DFT results

Formula, Symmetry, Case, Theory, Remark, Result
MgV4O10, P-1, "(01-1) surface, ending in VO over O", r2SCAN+U, -, surface energy per unit area 0.68 J/m^2
CuIn2Ge2N5, Pna2_1, -, r2SCAN, -, theoretical band gap 0.07 eV
Er3CrS6, Pnnm, -, r2SCAN, -, upper limit of the phonon spectrum 407 cm-1; highest zone-centre LO frequency 407 cm-1; mean vibrational frequency 207 cm-1; Debye temp. (from avg. phonon frequency) 397 K; maximum phonon gap 23 cm-1; ZPVE 38.5 meV atom⁻¹
Hg2(AsO4)F, C2/c, "As vacancy, in equilibrium with the phases into which the crystal would decompose", r2SCAN with HSE06 band edges, further charges may be stable, defect formation energy of the +3 charge state for EF at the valence band edge 1.30 eV; defect formation energy of the +2 charge state for EF at the valence band edge 1.59 eV; defect formation energy of the +1 charge state for EF at the valence band edge 3.14 eV; defect formation energy of the 0 charge state for EF at the valence band edge 4.68 eV; defect formation energy of the -1 charge state for EF at the valence band edge 6.50 eV; defect formation energy of the -2 charge state for EF at the valence band edge 8.68 eV